Calculated properties

ZnGe2P2 [P1]
functional: r2SCAN+rVV10
density: 4.46 g/cm³
energy above competing phases: 35 meV/atom
cohesive energy: 3.57 eV/atom

AlCrSe3 [Pnma], at 600 K
functional: r²SCAN
median free path (heat carriers): 48 nm
median speed (heat carriers): 2.1 km/s
median lifetime (heat carriers): 22 ps

titanite-type CaGe2O5 [C2/c], calcium vacancy (V(Ca)) diffusion, ion charge: 2, path: the easiest
functional: HSE06 on a learned potential's paths
migration barrier: 3.13 eV

Ti5TaRu6 [Cmmm], (100)-plane biaxial strain: -1%
functional: AM05
density of states within about 0.4 eV of the Fermi level: 0.484 states/eV per atom

Ca2Ti7O16 (02-21) surface [R-3], O termination above 3 O and Ti, from the bulk band edges
functional: r²SCAN
surface electron affinity: 3.96 eV

MgAl2S4 [R-3m], S vacancy
functional: DD-RSH-CAM
remark: further charges may be stable
transition level above valence band (+2/0): 1.80 eV
transition level below conduction band (+2/0): 1.95 eV

AgPtBr2F4 [C2/m]
functional: r²SCAN
interband ε2 (3 eV): 4.7
interband ε2 (5 eV): 1.0

CsLiSO4 [Pnma], Cs vacancy, in the growth that favours it most
functional: r2SCAN with HSE06 band edges
remark: further charges may be stable; The perfect crystal gains by a distortion that a defect or a carrier set off in another calculation, so it is probably unstable at 0 K, and these numbers are for the undistorted form
formation energy with Fermi level at valence band top (charge 0): 1.05 eV
formation energy with Fermi level at valence band top (charge -1): 2.76 eV